Simulation summary

formula, symmetry, system, functional, remark, result
LaMg4Ga2, Cmmm, -, DFT (r2SCAN), -, "color coordinate L* 83; CIELAB a* (+ red, − green) 3; CIELAB b* -2; colour coordinate C* (CIELAB) 4"
orthorhombic BaZn2As2, -, "aluminum substitutional on zinc, 4c (0.05, 0.25, 0.62)", hybrid DFT (HSE06), further charges may be stable, (+1/0) donor level above the valence band 0.78 eV; (+1/0) donor level below the conduction band 0.00 eV
Pt5GeAs, P4/mmm, -, DFT (r2SCAN), -, Re(ε) at 633 nm 8.4; imaginary part of the dielectric constant at a wavelength of 633 nm 41
(H3O)CdCl3, Pnma, "(001)-oriented surface, H termination above O, from the bulk band edges", hybrid DFT (HSE06), -, surface ionization energy 7.33 eV
HfNbGe2Sb2, P4mm, -, DFT (r2SCAN), -, incompressibility 119 GPa
TiTa4W, C2/m, -, DFT (r2SCAN), -, Re(ε) at 633 nm -2.8; imaginary part of the dielectric constant at a wavelength of 633 nm 13
MnFeB2, P21/m, "(100) surface, ending in FeB over MnB", DFT (r2SCAN), -, workfunction 4.71 eV
Rb3Li2AuF9, P-3m1, -, DFT (r2SCAN), -, shortest Li–F bond length 1.84 Å; shortest Au–F bond length 2.01 Å; shortest Rb–F bond length 2.89 Å
Ru2TiSi, Fm-3m, -, DFT (r2SCAN), -, effective mass of electrons 0.46 mₑ
Ba2SmInSe5, Cmc21, -, hybrid DFT (HSE06), 4f levels left out, theoretical band gap 1.97 eV
C13H19ClGeN2, P-1, -, r2SCAN+rVV10, -, V_zz at the Ge nucleus -22.8 ×10²¹ V/m²; Ge-site field-gradient asymmetry parameter 0.23; magnitude of e²qQ/h at the Ge site 108 MHz; highest nuclear quadrupole resonance frequency of germanium 18.0 MHz; V_zz at the Cl nucleus 12.9 ×10²¹ V/m²; Cl-site field-gradient asymmetry parameter 0.18
ThWB4, Cmmm, -, DFT (r2SCAN), -, "plasma frequency 3.11 eV; v_F,rms 3.61 ×10⁵ m/s; ρλ 20.1 ×10⁻¹⁶ Ω m²; smallest intraband plasma frequency 2.31 eV; maximum plasma energy ħω_p 3.86 eV; ρλ along the most favorable axis 13.6 ×10⁻¹⁶ Ω m²"
GeBiGaTe4, C2/m, "nanosheet, number of layers: 1", vdW-DF2, -, workfunction 5.46 eV
Cd2HgS2Te, Imm2, "biaxially strained by +3% in the (010) plane, cell otherwise fixed", DFT (PBEsol), -, lowest optical phonon frequency at Γ (imaginary shown as negative) 32.80 cm-1
TlCu2MnS4, I-42m, -, DFT (r2SCAN), -, worst-axis resistivity scaling figure of merit ρ_0 × λ 36.3 ×10⁻¹⁶ Ω m²; spin polarization P of the electric current 100 %
HfTeSe, C2/m, absolute temperature 300 K, r2SCAN+rVV10, -, a-axis κ_ph within one 100 nm crystallite 1.3 W m⁻¹ K⁻¹; intragrain lattice thermal conductivity along b for a grain size of 100 nm 5.3 W m⁻¹ K⁻¹; κ_L ∥ c (within one 100 nm grain) 4.1 W m⁻¹ K⁻¹
Fm-3m NaBr(100) on Cmcm KCuO2(010), -, -, r2SCAN+rVV10 with HSE06 band edges, -, valence band discontinuity ΔE_v (positive if higher in the film) -1.90 eV; conduction band discontinuity ΔE_c (positive if higher in the film) 0.497 eV
Ti3Mo3Ge2Si, P-62m, -, hybrid DFT (HSE06), -, average volume per atom 15.2 A^3/atom
Au3BiSe4, I-42m, -, DFT (LDA), -, density of states within about 0.2 eV of the Fermi energy 0.632 states/eV per atom
YMoN3, C2/c, -, hybrid DFT (HSE06), -, average volume per atom 15.0 A^3/atom
Y3CuGeS7, P6_3, (10-10)-oriented surface, DFT (r2SCAN), -, surface energy γ 0.67 J/m^2
ScAlCO, R-3m, electrons in the conduction band, r2SCAN + spin-orbit coupling, "The undoped crystal's own electrons and holes change the coefficient by 10 μV/K or more up to 10¹⁸ per cm³ at 600 K and up to 10¹⁹ at 900 K, and the second set's often at heavier doping and lower temperature too. Those values hang on the gap, and on giving electrons and holes the same relaxation time. r2SCAN usually makes a gap too narrow. HSE06 gives these bands a gap of 1.18 eV", (PF/τ)_max (300 K) 16 ×10¹⁰ W/(m K² s); (PF/τ)_max (600 K) 38 ×10¹⁰ W/(m K² s); (PF/τ)_max (900 K) 54 ×10¹⁰ W/(m K² s)
C26H22N4O4, P-1, -, r2SCAN+rVV10 shifted to the HSE06 gap, -, "photon energy at which the direct absorption coefficient reaches 1 μm⁻¹ 3.05 eV; theoretical energy difference ΔE (absorption onset minus band gap) 0.16 eV; photon energy at which the direct absorption coefficient reaches 10 μm⁻¹ 3.05 eV; direct absorption coefficient at 589 nm 0.00 per μm; ideal solar cell efficiency η (thickness L = 0.5 μm, direct absorption) 3.7 %"
Mg8CuAg2, C2/m, -, DFT (r2SCAN), -, worst-axis resistivity scaling figure of merit ρ_0 × λ 16.9 ×10⁻¹⁶ Ω m²
Ti2Co3Pt3, Pmmm, -, DFT (r2SCAN), -, highest magnetic moment on any atom 1.65 μB; net magnetization 0.29 T; spin polarization ratio at the Fermi energy (absolute value) 81 %; ferromagnetic stabilization energy relative to the lowest competing magnetic order 54 meV per magnetic atom
BaSb2F8, C2/m, -, r2SCAN+rVV10, -, per-atom electron population of the occupied Ba(5p) states 6.0; mean energy of the filled barium 5p states measured from the valence band edge -10.69 eV; per-atom electron population of the occupied Sb(5s) states 1.7; mean energy of the filled antimony 5s states measured from the valence band edge -4.99 eV; per-atom electron population of the occupied Sb(5p) states 1.2; mean energy of the filled antimony 5p states measured from the valence band edge -4.01 eV
Cs2NbBr4I2, I4/mmm, same cell size and shape as Rb2NbBr4I2, SOGGA, -, density of states within about 0.2 eV of the Fermi energy 0.949 states/eV per atom
ZrSeS, P3m1, -, r2SCAN+D4, -, net magnetization 0.00 Bohr magnetons per atom
LaIn8Ga16Al7O48, C2, -, r2SCANh, -, average volume per atom 11.2 A^3/atom
AlB3C3, Pnma, -, DFT (r2SCAN), -, density 2.55 g cm⁻³; cohesive energy (E_coh) 6.50 eV per atom
ordered WS1.25Se0.75, P3m1, at a pressure of 1 GPa, r2SCAN+D3(BJ), -, lowest optical phonon frequency at Γ (imaginary shown as negative) 18.92 cm-1
BaSnO3 (100) with a LaOF (001) overlayer, -, -, r2SCAN+rVV10, -, work of interfacial separation 1.99 J/m^2; d_min (film–substrate) 1.99 Å; interface dipole barrier 1.64 eV